r²SCAN+rVV10 predicts that CrInBa₂Te₅ in Cmc2₁ has an incompressibility of 32 GPa.

HSE06 gives C15H10F3N5O2 in P-1 a calculated band gap of 2.49 eV.

r2SCAN gives AgAsSe in P2₁ a volume of 23.9 Å³ per atom.

DD-RSH-CAM predicts that a sulfur vacancy (VS) in ordered ZnSe₀.₅S₀.₅ in P3m1 has a (2+/0) level relative to the valence band maximum of 1.63 eV and a (2+/0) level's depth below the conduction band minimum of 1.65 eV.

r2SCAN gives Sc₃Y₂ in R3̄m a reflectivity (450 nm) of 45 %, a reflectivity (550 nm) of 48 %, a reflectivity (633 nm) of 51 % and a reflectivity (650 nm) of 52 %.

HSE06 predicts that TiLiCsS₃ in Cmcm has a calculated minimum direct band gap of 2.20 eV and a calculated SOC-corrected band gap of 2.12 eV.

r²SCAN+U predicts that Ti₂MnMgO₆ in R3 has a single-crystal elastic constant C11 of 333 GPa, a single-crystal elastic constant C12 of 152 GPa, a single-crystal elastic constant C13 of 96.7 GPa, a single-crystal elastic constant C33 of 260 GPa, a single-crystal elastic constant C44 of 71.0 GPa and a single-crystal elastic constant C14 of 14.4 GPa.

r2SCAN predicts that Tb₂O₇Se₂ in P4₂/ncm (at 300 K) has a 100 × F_cubic/F_harmonic at classical thermal displacements of 14, a four-phonon percentage of the total scattering rate of heat-carrying phonons of 5 and a percentage of κ_lat carried by phonon coherences of 13.

r²SCAN+U+rVV10 gives CoCd₃Cl₈ in R3̄m a total magnetic moment per atom of 0.00 μB/atom.

r²SCAN+rVV10 gives CrGaTe₃ in P2₁/m a ⟨V_Bader⟩(Ga) of 18.0 Å^3, a ⟨V_Bader⟩(Cr) of 12.6 Å^3 and a ⟨V_Bader⟩(Te) of 39.2 Å^3.

r²SCAN + SOC gives p-type carriers in H-type La₂Si₂O₇ (remark: The holes are so heavy that they may hop rather than move in bands, which the calculation assumes) a thermoelectric power at 300 K and a carrier density of 1e+18 cm⁻³ of 703 μV K⁻¹, a thermoelectric power at 300 K and a carrier density of 1e+19 cm⁻³ of 504 μV K⁻¹, a thermoelectric power at 300 K and a carrier density of 1e+20 cm⁻³ of 307 μV K⁻¹ and a thermoelectric power at 300 K and a carrier density of 1e+21 cm⁻³ of 111 μV K⁻¹.

r2SCAN gives ZnMoO4 in P-1 (at 300 K) a median velocity of the phonons responsible for heat conduction of 2.2 km s⁻¹.

r2SCAN predicts that Pt₇ScSi₂ in I4/mmm has an interband imaginary permittivity ε″ at 3 eV of 18 and an interband imaginary permittivity ε″ at 5 eV of 9.1.

r2SCAN gives Al₆PtSi₂ in P6̄2m an enthalpy of formation of -0.25 eV atom⁻¹.

r2SCAN predicts that BaGa2Si2O8 in C2/c has a single-crystal elastic constant C44 of 28.1 GPa, a single-crystal elastic constant C55 of 38.3 GPa, a single-crystal elastic constant C66 of 23.6 GPa, a single-crystal elastic constant C15 of 12.6 GPa, a single-crystal elastic constant C25 of -15.7 GPa and a single-crystal elastic constant C35 of 1.1 GPa.

r²SCAN+rVV10 shifted to the HSE06 gap predicts that LiNa₂AsSe₄ in I4̄ has a n_o(589 nm) of 2.61 and a RI at 589 nm (along c) of 2.47.

r2SCAN gives Cu₇LiSb₈F₄₈ in Fm3̄m an enthalpy of formation of -2.24 eV atom⁻¹.

EAM (force field) gives Ag₇AuCu in P312 a volume of 16.5 Å³ per atom.

r2SCAN gives Rb4AgCd3F12 in Im-3m a splitting between the top valence band and the next same-spin band of 0.28 eV.

r2SCAN gives Ni₂Y₂S₅ in Cmc2₁ a total magnetic moment per atom of 0.00 μB/atom.

r²SCAN+rVV10 with HSE06 band edges gives AgMg(110) in contact with C(001) (diamond structure) a barrier height Φ_Bn of 4.46 eV.

rev-vdW-DF2 gives In₃PBi₂ in P3m1 an enthalpy of formation of 0.05 eV atom⁻¹.

r2SCAN predicts that the (101) InEu₂ surface in Pnma (In-terminated, with Eu and 2 Eu beneath) has a scalar surface stress ½ Tr f (positive if tensile) of 0.2 N/m.

r2SCAN gives Hg₃AsO₄Br in P2₁3 an enthalpy of formation of -0.82 eV atom⁻¹.

HSE06 gives Ba4AgTlI2 in P2/m a calculated band gap of 0.00 eV.

r²SCAN+rVV10 gives BeCsAs in C2/m an occupation n_5p per Cs atom of 5.9, an occupied Cs 5p band center relative to the valence band maximum of -9.26 eV, an occupation n_4s per As atom of 1.4, an occupied As 4s band center relative to the valence band maximum of -9.86 eV, an occupation n_4p per As atom of 4.0 and an occupied As 4p band center relative to the valence band maximum of -1.86 eV.

r²SCAN+U gives V₃Ba₂F₁₀ in C2/m a single-crystal elastic constant C11 of 129 GPa, a single-crystal elastic constant C12 of 58.1 GPa, a single-crystal elastic constant C13 of 44.0 GPa, a single-crystal elastic constant C22 of 103 GPa, a single-crystal elastic constant C23 of 53.7 GPa and a single-crystal elastic constant C33 of 104 GPa.

r²SCAN+rVV10 gives IrLaBa in P3̄m1 an EFG V_zz (Ba) of 2.79 ×10²¹ V/m², an asymmetry parameter η of the Ba EFG tensor of 0.00, a size of the Ba NMR quadrupolar coupling C_Q of 15.9 MHz, a frequency of the uppermost Ba NQR line of 7.95 MHz and an asymmetry parameter η of the La EFG tensor of 0.00.

HSE06 gives BaPbHf2(BO3)4 in R-3 a calculated band gap of 5.65 eV.

r²SCAN+rVV10 gives SnSr₂Sb₄ in P4̄m2 an interband imaginary permittivity ε″ at 0.5 eV of 11, an interband imaginary permittivity ε″ at 0.75 eV of 10, an interband imaginary permittivity ε″ at 1 eV of 9.8, an interband imaginary permittivity ε″ at 1.25 eV of 7.0, an interband imaginary permittivity ε″ at 1.5 eV of 8.4 and an interband imaginary permittivity ε″ at 2 eV of 8.5.

HSE06 predicts that Pd migration by the interstitial mechanism in MgO in Fm-3m (rock-salt, charge +2) has a migration barrier in all three dimensions of 1.24 eV.

HSE06 predicts that FeF₃·9H₂O in R3 has a maximum absolute local magnetic moment on Fe (atomic-sphere integration) of 4.14 μB.